First-principles data

Within r²SCAN, the (0 0 1) surface of ThCr2Si2-type Pd<sub>2</sub>SrSb<sub>2</sub> (terminated by Sr over Sb and, on the other side, terminated by Sb over 2 Pd) is found to have a γ<sub>avg</sub> of 0.76 J/m^2 and an azimuthally averaged mean surface stress (tensile > 0) of 0.4 N/m.

ZnVF5 [P21/c] was studied in r2SCAN+SOC, where its orbital magnetic moment of vanadium with spins along the b axis equals -0.039 μ_B.

a-Ge<sub>0.9</sub>Al<sub>0.1</sub>O<sub>1.95</sub> deposited on 4H-SiC was studied in r²SCAN (remark: a learned potential made the glass), where its dielectric film density equals 3.483 g cm⁻³ and its relative permittivity of the insulating film at optical frequencies equals 2.551.

Sc<sub>5</sub>CuTe<sub>8</sub> [F-43m] was studied in HSE06, where its high-frequency dielectric constant ε<sub>∞</sub> equals 8.64, its refractive index equals 2.94, its double refraction equals 0.000, its reflectivity below the band gap equals 0.242 and its electronic polarizability equals 72.6 Å³ per formula unit.

Within LDA, Pt<sub>2</sub>ZrS<sub>6</sub> [C2/m] (remark: doubtful) is found to have a hole conductivity effective mass (directional harmonic mean) of 1.457 m₀.

SnAuNb<sub>2</sub> [I4/mmm] was studied in r²SCAN, where its elastic stiffness constant C<sub>11</sub> equals 211 GPa, its elastic stiffness constant C<sub>12</sub> equals 185 GPa, its elastic stiffness constant C<sub>13</sub> equals 125 GPa, its elastic stiffness constant C<sub>33</sub> equals 257 GPa, its elastic stiffness constant C<sub>44</sub> equals 93.9 GPa and its elastic stiffness constant C<sub>66</sub> equals 119 GPa.

Within HSE06+SOC, electrons in Zn2Al2S5 [P21] is found to have a Seebeck coefficient (1e+18 cm⁻³ doping, 300 K) of -329 μV K⁻¹, a Seebeck coefficient (1e+19 cm⁻³ doping, 300 K) of -149 μV K⁻¹ and a Seebeck coefficient (1e+20 cm⁻³ doping, 300 K) of -50 μV K⁻¹.

Y3ScSi2 [Immm] was studied in r²SCAN, where its EFG V<sub>zz</sub> (Sc) equals -2.57 ×10²¹ V/m², its EFG asymmetry parameter η at the Sc site equals 0.61, its Sc quadrupolar coupling constant C<sub>Q</sub> (absolute value) equals 13.7 MHz, its highest NQR transition frequency for Sc equals 2.82 MHz, its EFG V<sub>zz</sub> (Si) equals 0.93 ×10²¹ V/m² and its EFG asymmetry parameter η at the Si site equals 0.68.

AgAu4Zn15 [P4/mmm] was studied in r²SCAN, where its volume equals 14.8 Å³ per atom.

Within r²SCAN, Ca3Pd4Si2 [C2/m] is found to have a Ca 3d partial density of states at the Fermi level per eV per Ca atom of 0.26, a Pd 4d partial density of states at the Fermi level per eV per Pd atom of 0.20 and a Si 3p partial density of states at the Fermi level per eV per Si atom of 0.54.

Within HSE06, P on Ge's site next to Sb on Si's site in zinc-blende SiGe [F-43m] (an ordered alloy) is found to have a (0/+1) level relative to the valence band maximum of 0.60 eV and a (0/+1) level's depth below the conduction band minimum of 0.50 eV.

Within r2SCAN+SOC, Ag2MgSnSe4 [I-4] (remark: The undoped crystal's own electrons and holes change the coefficient by 10 μV/K or more up to 10¹⁹ per cm³ at 900 K, and the second set's often at heavier doping and lower temperature too. Those values hang on the gap, and on giving electrons and holes the same relaxation time. r2SCAN usually makes a gap too narrow. HSE06 gives these bands a gap of 1.27 eV) is found to have a thermopower of the undoped material at 600 K assuming DOS-proportional scattering of -613 μV K⁻¹ and a thermopower of the undoped material at 900 K assuming DOS-proportional scattering of -395 μV K⁻¹.